NbRe2 (space group P-3m1) by PBEsol => resistivity–mean free path product in the basal plane 5.415 10⁻¹⁶ Ω m², ρ × λ parallel to the c axis 5.656 10⁻¹⁶ Ω m², Poisson's ratio from the Hill-averaged bulk and shear moduli 0.315, aggregate compressional wave velocity V<sub>P</sub> 5.425 km/s, polycrystalline transverse sound velocity 2.818 km/s, Debye temperature (elastic) 377.0 K
AlAg (space group No. 156) by r2SCAN => resistivity–mean free path product in the basal plane 11.62 10⁻¹⁶ Ω m², ρ × λ parallel to the c axis 13.87 10⁻¹⁶ Ω m²
RuRh (space group P-3m1) by PBEsol => resistivity–mean free path product in the basal plane 4.457 10⁻¹⁶ Ω m², ρ × λ parallel to the c axis 6.601 10⁻¹⁶ Ω m²
ZrWN (space group P3m1), on the lattice of TiWN by PBEsol => resistivity–mean free path product in the basal plane 11.60 10⁻¹⁶ Ω m², ρ × λ parallel to the c axis 9.373 10⁻¹⁶ Ω m²
AuIn<sub>2</sub> (space group No. 225), under biaxial strain of -3% in the (001) plane by PBEsol => resistivity–mean free path product in the basal plane 11.60 10⁻¹⁶ Ω m², ρ × λ parallel to the c axis 10.16 10⁻¹⁶ Ω m², mean in-plane stress σ<sub>∥</sub> (positive = tensile) -2.588 GPa
B2 RuAl (space group No. 221), under biaxial strain of -1.5% in the (111) plane by r2SCAN => resistivity–mean free path product in the basal plane 5.404 10⁻¹⁶ Ω m², ρ × λ parallel to the c axis 5.653 10⁻¹⁶ Ω m², energy relative to the unstrained structure 8.566 meV/atom, mean in-plane stress σ<sub>∥</sub> (positive = tensile) -7.030 GPa
InCu (space group No. 129), fixed TiCu cell by PBEsol => resistivity–mean free path product in the basal plane 8.162 10⁻¹⁶ Ω m², ρ × λ parallel to the c axis 10.08 10⁻¹⁶ Ω m²
Sm-type Li by LDA => resistivity–mean free path product in the basal plane 9.135 10⁻¹⁶ Ω m², ρ × λ parallel to the c axis 9.438 10⁻¹⁶ Ω m²